{"formula": "HfIn3Y3Te8", "sg": "R-3m, No. 166", "xc": "r²SCAN+rVV10", "remark": "metallic, and in good metals electrons carry most of the heat", "bulk over shear modulus": 1.27, "longitudinal sound speed [km/s]": 3.11, "transverse sound speed [km/s]": 1.93, "mean sound speed [km/s]": 2.12, "Debye temperature [K]": 195, "minimum lattice thermal conductivity [W/(m K)]": 0.37}
{"formula": "InNiTm", "sg": "P-62m, No. 189", "xc": "DFT-r2SCAN", "remark": "metallic, and in good metals electrons carry most of the heat", "bulk over shear modulus": 2.88, "longitudinal sound speed [km/s]": 3.83, "transverse sound speed [km/s]": 1.87, "mean sound speed [km/s]": 2.10, "Debye temperature [K]": 233, "minimum lattice thermal conductivity [W/(m K)]": 0.59}
{"formula": "InAuS2", "sg": "Pccm, No. 49", "xc": "r²SCAN+rVV10", "bulk over shear modulus": 1.88, "longitudinal sound speed [km/s]": 2.79, "transverse sound speed [km/s]": 1.56, "mean sound speed [km/s]": 1.73, "Debye temperature [K]": 180, "minimum lattice thermal conductivity [W/(m K)]": 0.40}
{"formula": "Na6MnS4", "sg": "P63mc", "xc": "DFT-r2SCAN", "bulk over shear modulus": 2.27, "longitudinal sound speed [km/s]": 4.87, "transverse sound speed [km/s]": 2.57, "mean sound speed [km/s]": 2.87, "Debye temperature [K]": 306, "minimum lattice thermal conductivity [W/(m K)]": 0.71}
{"formula": "RhInGa2", "sg": "Cmcm", "xc": "DFT-r2SCAN", "remark": "metallic, and in good metals electrons carry most of the heat", "bulk over shear modulus": 2.35, "longitudinal sound speed [km/s]": 4.42, "transverse sound speed [km/s]": 2.30, "mean sound speed [km/s]": 2.57, "Debye temperature [K]": 296, "minimum lattice thermal conductivity [W/(m K)]": 0.75}
{"formula": "PdAg", "sg": "C2/m", "xc": "DFT-r2SCAN", "remark": "metallic, and in good metals electrons carry most of the heat", "bulk over shear modulus": 3.00, "longitudinal sound speed [km/s]": 4.26, "transverse sound speed [km/s]": 2.04, "mean sound speed [km/s]": 2.30, "Debye temperature [K]": 272, "minimum lattice thermal conductivity [W/(m K)]": 0.73}
{"formula": "Mo2NbTe4Se2", "sg": "R3m, No. 160", "xc": "r²SCAN+rVV10", "remark": "metallic, and in good metals electrons carry most of the heat", "bulk over shear modulus": 1.49, "longitudinal sound speed [km/s]": 3.26, "transverse sound speed [km/s]": 1.94, "mean sound speed [km/s]": 2.15, "Debye temperature [K]": 220, "minimum lattice thermal conductivity [W/(m K)]": 0.47}
{"formula": "In5IrY3", "sg": "P-62m, No. 189", "xc": "DFT-r2SCAN", "remark": "metallic, and in good metals electrons carry most of the heat", "bulk over shear modulus": 1.64, "longitudinal sound speed [km/s]": 4.21, "transverse sound speed [km/s]": 2.44, "mean sound speed [km/s]": 2.71, "Debye temperature [K]": 280, "minimum lattice thermal conductivity [W/(m K)]": 0.61}
{"formula": "samsonite (MnAg4Sb2S6)", "xc": "DFT-r2SCAN", "bulk over shear modulus": 2.24, "longitudinal sound speed [km/s]": 3.58, "transverse sound speed [km/s]": 1.90, "mean sound speed [km/s]": 2.12, "Debye temperature [K]": 226, "minimum lattice thermal conductivity [W/(m K)]": 0.53}
{"formula": "PdCoF6", "sg": "R-3, No. 148", "xc": "r²SCAN+U", "bulk over shear modulus": 1.40, "longitudinal sound speed [km/s]": 4.20, "transverse sound speed [km/s]": 2.54, "mean sound speed [km/s]": 2.81, "Debye temperature [K]": 364, "minimum lattice thermal conductivity [W/(m K)]": 0.98}